At the PBEsol level, Sn2Pd2Y (I4/mmm) (on the lattice of YPd2Ge2) shows a reflectance at 589 nm of 48.44 %, a RI at 589 nm of 1.758, a 589 nm extinction coefficient of 2.456, a RI at 193 nm of 1.697 and a 193 nm extinction coefficient of 1.861.

According to PBEsol, SrO4 (C2/c) has a reflectance at 589 nm of 80.94 %, a RI at 589 nm of 0.061, a 589 nm extinction coefficient of 0.405, a RI at 193 nm of 1.692 and a 193 nm extinction coefficient of 0.361.

At the HSE06 level, SrO2 (Pnma) (-0.8% biaxial strain in the (001) plane) shows a reflectance at 589 nm of 6.340 %, a RI at 589 nm of 1.673, a 589 nm extinction coefficient of 0.000, a RI at 193 nm of 1.845 and a 193 nm extinction coefficient of 0.155.

In experiments on unstrained HfO2 (phase not stated), the refractive index is 1.95 (infrared). At the G0W0+BSE level, cotunnite HfO2 (+2% uniaxial strain along [010]) shows a reflectance at 589 nm of 15.97 % and a RI at 589 nm of 2.332.

At the PBEsol level, ZnPbSrSb2 (Cmc21) shows a reflectance at 589 nm of 56.96 %, a RI at 589 nm of 4.577, a 589 nm extinction coefficient of 3.381, a RI at 193 nm of 0.568 and a 193 nm extinction coefficient of 1.982.

According to r2SCAN, Mo3V (Fm-3m) (at 5 GPa) has a reflectance at 589 nm of 59.86 %, a RI at 589 nm of 3.777, a 589 nm extinction coefficient of 3.849, a RI at 193 nm of 0.886 and a 193 nm extinction coefficient of 3.292.

At the G0W0+BSE level, MgZnGa2Al2O8 (Imm2) (-1.5% biaxial strain in the (001) plane, other dimensions held) shows a reflectance at 589 nm of 8.846 % and a RI at 589 nm of 1.847.

At the HSE06+BSE level, ordered K0.5Na0.5LiSe (P4mm) shows a reflectance at 589 nm of 17.68 % and a RI at 589 nm of 2.451.

According to PBEsol, YAu2SnAl (P4/nmm) (on the lattice of YAu2GaAl) has a reflectance at 589 nm of 49.71 %, a RI at 589 nm of 3.135, a 589 nm extinction coefficient of 2.800, a RI at 193 nm of 1.146 and a 193 nm extinction coefficient of 1.967.

At the r2SCAN level, Sn5GaMg4 (P4/mmm) (+3% uniaxial strain along [110], other dimensions held) shows a reflectance at 589 nm of 71.83 %, a RI at 589 nm of 2.459, a 589 nm extinction coefficient of 4.791, a RI at 193 nm of 0.238 and a 193 nm extinction coefficient of 1.999.

At the PBEsol level, B11 AuTi (-3% biaxial strain in the (110) plane) shows a reflectance at 589 nm of 55.22 %, a RI at 589 nm of 3.731, a 589 nm extinction coefficient of 3.308, a RI at 193 nm of 1.236 and a 193 nm extinction coefficient of 2.579.

At the PBEsol level, Ta4Mo3 (I4/mmm) (+2% uniaxial strain along [100]) shows a reflectance at 589 nm of 56.91 %, a RI at 589 nm of 3.491, a 589 nm extinction coefficient of 3.498, a RI at 193 nm of 1.036 and a 193 nm extinction coefficient of 3.103.

According to PBEsol, Sn4Cu4La3 (I-43m) has a reflectance at 589 nm of 60.32 %, a RI at 589 nm of 2.679, a 589 nm extinction coefficient of 3.670, a RI at 193 nm of 0.932 and a 193 nm extinction coefficient of 1.958.